compound  symmetry  system  theory  remark  result
Sb$_{8}$Se$_{9}$S$_{3}$  P-1  Vac$_{S}$ center, 2i position, fractional coordinates 0.18, 0.94, 0.12  HSE  further charges may be stable  charge-state transition level (+2/0) referenced to the VBM 1.01 eV; charge-state transition level (+2/0) under the CBM 0.47 eV; charge-state transition level (0/-2) referenced to the VBM 1.12 eV; charge-state transition level (0/-2) under the CBM 0.37 eV
SrLaGaO$_{4}$ (strontium lanthanum gallate)  I4mm  F$_{O}$ center, 2a site, fractional coordinates 0, 0, 0.81, growth limit where the defect forms most readily  r2SCAN with HSE06 band edges  further charges may be stable  E$_{form}$ (E$_{F}$ at midgap) -0.18 eV
Rb$_{4}$IrO$_{5}$ (rubidium iridium oxide)  I4  -  r²SCAN  -  energy above hull (E$_{hull}$) 26 meV/atom; cohesion energy 3.72 eV atom⁻¹; theoretical density 5.12 g/cm^3; DFT+SOC formation energy -1.298 eV atom⁻¹
CaRh$_{6}$P$_{4}$ (calcium rhodium phosphide)  P-6m2  -  r²SCAN  -  ρλ figure of merit along the worst transport axis 18.9 ×10⁻¹⁶ Ω m²
Rb$_{2}$Pb$_{4}$O$_{7}$ (rubidium lead oxide)  P-1  -  HSE  -  calculated bandgap 1.9 eV
FeP$_{2}$O$_{7}$  P-1  -  r2SCAN+U  -  hole eff. mass (2° from a) 2.8 m_e; hole effective mass at 3° from the normal to the ab plane 7.9 m_e
Sr$_{2}$LaSi$_{4}$ (strontium lanthanum silicide)  Immm  partner: sapphire(0001)  r²SCAN  -  W$_{adh}$ with a sapphire (0001) substrate from r²SCAN 1.41 J m⁻²
Cs$_{2}$RbGe$_{2}$Br$_{7}$  C2/m  Vac$_{Br}$ center, 2b site (0, 0.5, 0)  r2SCAN+rVV10 with HSE06 band edges  further charges may be stable  zero-phonon energy for hole capture at a centre of charge 0 1.04 eV; E$_{rel}$ (h⁺ capture at q = 0) 1.26 eV
KAgPb2  Cmcm  -  r²SCAN  -  Ag-4d N(E$_{F}$) per eV per Ag atom 0.027; Pb-6s N(E$_{F}$) per eV per Pb atom 0.031; Pb-6p N(E$_{F}$) per eV per Pb atom 0.37
Pd-Cu-Au compound Pd$_{15}$Cu$_{4}$Au  P4/mmm  -  r²SCAN  -  NN Pd–Cu separation 2.70 Å; Pd–Pd nearest-neighbor distance 2.70 Å; NN Pd–Au separation 2.74 Å
Cu-Zn-Ga compound Cu$_{6}$ZnGa$_{2}$  C2/m  -  r²SCAN  -  electron occupation of the 4p subshell per gallium atom 2.9; occupied Ga 4p band center relative to the Fermi level -4.22 eV
Ru-Pd compound RuPd  R-3m  -  GGA-PBEsol  -  DOS near E$_{F}$ (about ±0.2 eV) 1.375 states/eV per atom; mean Fermi velocity ⟨v$_{F}$⟩ 3.972 10⁵ m/s; direction-averaged Drude plasma frequency 7.560 eV; Drude ħω_p (ab-plane component) 7.491 eV; c-axis unscreened plasma energy 7.696 eV; mean ρ$_{0}$ × λ over crystal directions 4.699 10⁻¹⁶ Ω m²
interface of La$_{0.5}$Bi$_{0.5}$Al$_{0.5}$Sc$_{0.5}$O$_{3}$ with SrTiO$_{3}$, coherently strained to (001)-oriented La$_{0.5}$Bi$_{0.5}$Al$_{0.5}$Sc$_{0.5}$O$_{3}$  -  -  a dielectric-dependent hybrid with spin–orbit coupling  this method failed a lab check: barrier for electrons  conduction band offset E$_{c}$(SrTiO$_{3}$) − E$_{c}$(La$_{0.5}$Bi$_{0.5}$Al$_{0.5}$Sc$_{0.5}$O$_{3}$) -0.737 eV
Sr2Ga2SiO7  P21  -  r²SCAN  -  rms vibrational amplitude of Sr in the a direction at 298 K 0.084 Å; rms displacement of Sr along the b axis at 298 K 0.089 Å; rms displacement of Sr along c at 298 K 0.091 Å; rms vibrational amplitude of Ga in the a direction at 298 K 0.076 Å; rms displacement of Ga along the b axis at 298 K 0.072 Å; rms displacement of Ga along c at 298 K 0.071 Å
RuWCN  Pmn2$_{1}$  -  GGA-PBEsol  -  enthalpy of formation 0.0 eV atom⁻¹
BaSi$_{2}$O$_{2}$N$_{2}$  Pbcn  S$_{N}$ center, optimal growth conditions for forming the defect  r2SCAN with HSE06 band edges  -  defect formation energy at the valence band maximum (q = 0) 5.47 eV; defect formation energy at the valence band maximum (q = -1) 10.17 eV